Calculated properties

[DFT (PBEsol)] gamma-TiAl: volume of the unit cell (Z = 1) = 31.54 Å³, volume per atom = 15.77 Å³
[vdW-DF3-opt2] TiBe₁₂ (space group I4/mmm, #139): cell volume (26 atoms) = 219.7 Å³
[SCAN+rVV10] Ga₂STe₂ (space group Imm2, #44): volume of the conventional unit cell = 283.4 Å³, number of formula units Z = 2, volume per atom = 28.34 Å³
[r2SCAN meta-GGA] Ga₂InNAs₂ (space group Cm, #8): conventional cell volume = 238.4 Å³, number of formula units Z = 2
[r2SCAN meta-GGA] Mo₃Pd₂ (space group I4/mmm, #139): unit-cell volume = 152.8 Å³, number of atoms in the cell = 10
[r2SCAN+rVV10] Y₆BiSb₅ (space group C2/m, #12): cell volume V = 715.7 Å³, number of atoms in the cell = 24, volume per atom = 29.82 Å³
[MACE-MPA-0 (machine-learned potential)] Co₆NiTa₂V₂ (space group P3m1, #156): cell volume V = 139.2 Å³, number of atoms in the cell = 11
[r2SCAN+rVV10] KScO2 (space group P63/mmc): unit cell volume (8 atoms) = 107.8 Å³
[HISS] InGaN₂ (space group R3m, #160): unit cell volume (hexagonal axes) = 314.4 Å³, number of formula units Z = 6
[PET-OMAD-S (machine-learned potential)] Pb6Sn6S8Te3Se (space group Cm): volume of the conventional unit cell = 1280 Å³, number of atoms in the cell = 48, volume per atom = 26.66 Å³
[r2SCAN+rVV10] Rb₂CeNpS₄ (space group P2/m, #10): unit cell volume = 233.0 Å³, number of formula units Z = 1
[r2SCAN meta-GGA] Nb4Pd8TlInGa2 (space group Fmmm): volume of the conventional unit cell (64 atoms) = 1037 Å³
[r2SCAN+rVV10] Rb₂MgU₂Te₆ (space group C2/m, #12): unit cell volume (Z = 2) = 858.9 Å³, volume per atom = 39.04 Å³
[DFT (PBEsol)] CdHfO₃ (space group Cmcm, #63): volume of the unit cell (Z = 4) = 242.8 Å³
[EAM (force field)] Cu₁₀AgAu (space group C2/m, #12): cell volume V (24 atoms) = 308.8 Å³
[DFT (PBEsol)] CdAuF₅ (space group P-1, #2) (remark: doubtful): volume of the unit cell (Z = 1) = 115.8 Å³, volume per atom = 16.54 Å³